| formula | theory | cell volume V (8 atoms) [Å³] |
|---|---|---|
| rock salt lead selenide | PW91 | 238.8 |